First-principles data

Within r2SCAN meta-GGA, GaSrSbO5 [#15] is found to have a highest phonon frequency of 830 cm-1, a mean phonon frequency of 365 cm-1, a Debye temperature of the mean phonon frequency of 700 K, a widest phonon gap of 75 cm-1, a zero point energy of 67.9 meV/atom and an isochoric specific heat at 298 K of 0.420 J/(g K). YPdGa2 intermetallic [#63] was studied in r2SCAN meta-GGA, where its highest phonon frequency equals 237 cm-1, its mean phonon frequency equals 140 cm-1, its Debye temperature of the mean phonon frequency equals 268 K, its widest phonon gap equals 8 cm-1, its zero point energy equals 26.0 meV/atom and its isochoric specific heat at 298 K equals 0.286 J/(g K). Within r2SCAN meta-GGA, the zinc manganese aluminum selenide ZnMnAl4Se8 [#5] is found to have a highest phonon frequency of 397 cm-1, a highest longitudinal phonon frequency at gamma of 393 cm-1, a mean phonon frequency of 195 cm-1, a Debye temperature of the mean phonon frequency of 375 K, a widest phonon gap of 83 cm-1 and a zero point energy of 36.3 meV/atom. Within r²SCAN+rVV10, the silver indium telluride AgIn3Te4 [#115] (remark: has imaginary modes; may be too low, without LO-TO splitting) is found to have a highest phonon frequency of 189 cm-1. cuprous sulfate (Cu2SO4) [#70] was studied in r²SCAN+rVV10, where its highest phonon frequency equals 1184 cm-1, its highest longitudinal phonon frequency at gamma equals 1184 cm-1, its mean phonon frequency equals 428 cm-1, its Debye temperature of the mean phonon frequency equals 822 K, its widest phonon gap equals 314 cm-1 and its zero point energy equals 79.7 meV/atom. Zr2N2Se [P63/mmc] was studied in r2SCAN meta-GGA, where its highest phonon frequency equals 677 cm-1, its highest longitudinal phonon frequency at gamma equals 658 cm-1, its mean phonon frequency equals 322 cm-1, its Debye temperature of the mean phonon frequency equals 618 K, its widest phonon gap equals 43 cm-1 and its zero point energy equals 60.0 meV/atom. VSrO3Cl [#62] was studied in r2SCAN meta-GGA, where its highest phonon frequency equals 1041 cm-1, its highest longitudinal phonon frequency at gamma equals 1041 cm-1, its mean phonon frequency equals 329 cm-1, its Debye temperature of the mean phonon frequency equals 630 K, its widest phonon gap equals 221 cm-1 and its zero point energy equals 61.1 meV/atom. Within r2SCAN meta-GGA, the rubidium gadolinium oxide RbGdO2 [#166] is found to have a highest phonon frequency of 495 cm-1, a highest longitudinal phonon frequency at gamma of 473 cm-1, a mean phonon frequency of 225 cm-1, a Debye temperature of the mean phonon frequency of 432 K, a widest phonon gap of 19 cm-1 and a zero point energy of 41.9 meV/atom. the iron oxide Fe4O5 [#63] was studied in r²SCAN+U, where its highest phonon frequency equals 617 cm-1, its highest longitudinal phonon frequency at gamma equals 617 cm-1, its mean phonon frequency equals 322 cm-1, its Debye temperature of the mean phonon frequency equals 618 K, its widest phonon gap equals 0 cm-1 and its zero point energy equals 59.9 meV/atom. Ti3SeCl7 [#143] was studied in r²SCAN+U+rVV10, where its highest phonon frequency equals 385 cm-1, its highest longitudinal phonon frequency at gamma equals 383 cm-1, its mean phonon frequency equals 193 cm-1, its Debye temperature of the mean phonon frequency equals 370 K and its zero point energy equals 35.9 meV/atom. Within r2SCAN meta-GGA, gadolinium tungstate (Gd2W3O12) [#60] is found to have a highest phonon frequency of 1013 cm-1, a mean phonon frequency of 355 cm-1, a Debye temperature of the mean phonon frequency of 681 K, a widest phonon gap of 469 cm-1, a zero point energy of 66.0 meV/atom and an isochoric specific heat at 298 K of 0.305 J/(g K). Cu3Ti-type SnCu3 was studied in r2SCAN meta-GGA, where its highest phonon frequency equals 219 cm-1, its mean phonon frequency equals 132 cm-1, its Debye temperature of the mean phonon frequency equals 254 K, its widest phonon gap equals 0 cm-1, its zero point energy equals 24.6 meV/atom and its isochoric specific heat at 298 K equals 0.311 J/(g K). Within r²SCAN+rVV10, AlSiS3 [#162] is found to have a highest phonon frequency of 625 cm-1, a mean phonon frequency of 293 cm-1, a Debye temperature of the mean phonon frequency of 562 K, a widest phonon gap of 56 cm-1, a zero point energy of 54.5 meV/atom and an isochoric specific heat at 298 K of 0.687 J/(g K). iron(II) dithionate (FeS2O6) [#2] was studied in r²SCAN+U, where its highest phonon frequency equals 1282 cm-1, its highest longitudinal phonon frequency at gamma equals 1277 cm-1, its mean phonon frequency equals 475 cm-1, its Debye temperature of the mean phonon frequency equals 911 K, its widest phonon gap equals 182 cm-1 and its zero point energy equals 88.3 meV/atom. Within r²SCAN+rVV10, rock-salt TlBr [Fm-3m] is found to have a highest phonon frequency of 115 cm-1, a highest longitudinal phonon frequency at gamma of 115 cm-1, a mean phonon frequency of 55 cm-1, a Debye temperature of the mean phonon frequency of 106 K, a widest phonon gap of 0 cm-1 and a zero point energy of 10.3 meV/atom. Experimentally, TlBr (CsCl type, Pm-3m) has a Debye temperature of 115.6 K (single crystal, 298 K, from elastic constants, Hill average of single-crystal constants, ultrasonic pulse). Experimentally, TlBr (Pm-3m) has a zone-centre LO phonon of 101 cm⁻¹ (infrared reflectivity oscillator fit). Within r²SCAN+rVV10, BaBiCuSe3 [P21/m] is found to have a highest phonon frequency of 192 cm-1, a highest longitudinal phonon frequency at gamma of 192 cm-1, a mean phonon frequency of 105 cm-1, a Debye temperature of the mean phonon frequency of 202 K, a widest phonon gap of 0 cm-1 and a zero point energy of 19.6 meV/atom.